Calculations on Ba2Zn3 in Immm, no. 71 with r2SCAN yield a ρ × λ (worst axis) of 37.3 ×10⁻¹⁶ Ω m².
Calculations on orthorhombic TiSi(110) grown on orthorhombic Sc2S3(001) with r2SCAN+rVV10 yield a shortest distance across the interface of 2.44 Å and an interface dipole Δ of -0.09 eV.
Calculations on 2H-TaS2 in P63/mmc with r2SCAN, with independent particles yield a 365 nm k value of the film of 1.03 and a film RI at 365 nm of 3.44.
Calculations on ZrTa2Zn in P4mm, no. 99 with r2SCAN yield a total magnetic moment per atom of 0.0 μ_B/atom.
With r2SCAN, we obtain for V2Co2Pt in P4/mbm, no. 127 a calculated energy band gap of 0.0 eV.
Calculations on LiCaMoO4Cl in P21/m, no. 11 with r2SCAN yield an E above hull of 57 meV per atom, an atomization energy per atom of 5.27 eV/atom and a density of 2.78 g cm⁻³.
With r2SCAN, we obtain for Mn4Ni2As in P4/mmm, no. 123 (remark: not an altermagnet) a transport spin polarization for the optimal current direction of 0.00 %, a maximum altermagnetic spin splitting of 0.00 eV and a mean altermagnetic band splitting of 0.000 eV.
Calculations on Sr2ScAsO6 in Fm-3m with r2SCAN yield a G of 108 GPa and an elastic modulus (E) of 267 GPa.
Calculations on C5H4N2O2 in Pnma with r2SCAN+rVV10 yield an average QTAIM atomic volume of C of 8.1 Å3, an average QTAIM atomic volume of H of 4.7 Å3, an average QTAIM atomic volume of O of 17.0 Å3 and an average QTAIM atomic volume of N of 15.0 Å3.
Calculations on Fr2O in R-3m, no. 166 with r2SCAN+rVV10 yield an O 2p orbital occupancy per atom of 5.4 and a DOS-weighted average of E − E_VBM over occupied O 2p states of -0.40 eV.
Calculations on interstitial La in La4Al2O9 in P21/c with r2SCAN with HSE06 band edges yield an E(+3/+2) - E_VBM of 4.16 eV, an E_CBM - E(+3/+2) of 1.55 eV, an E(+2/+1) - E_VBM of 4.64 eV, an E_CBM - E(+2/+1) of 1.08 eV, an E(+1/0) - E_VBM of 5.08 eV and a donor ionization energy (+1/0) of 0.63 eV.
With r2SCAN, we obtain for ScZr4Ti3Fe16 in P-43m, no. 215 a G of 84 GPa and an elastic modulus (E) of 209 GPa.